Crystal  Symmetry  Case  Functional  Result
Co$_3$Fe$_2$  I4/mmm  partner: Cu(001), face: (1 1 0)  r2SCAN+rVV10  interfacial adhesion work W$_{adh}$ with Cu(001) at the r²SCAN+rVV10 level 3.67 J m⁻²; adhesion-to-cohesion ratio for contact with copper (001) at the r²SCAN-rVV10 level 0.896; Cu(001) interface energy σ$_{int}$ from r2SCAN+rVV10 1.39 J m⁻²
TaHfN$_3$  Pnma  -  r2SCAN+rVV10  interfacial adhesion work W$_{adh}$ with Cu(001) at the r²SCAN+rVV10 level 1.96 J m⁻²; Cu(001) interface energy σ$_{int}$ from r2SCAN+rVV10 1.68 J m⁻²; adhesion-to-cohesion ratio for contact with copper (001) at the r²SCAN-rVV10 level 0.48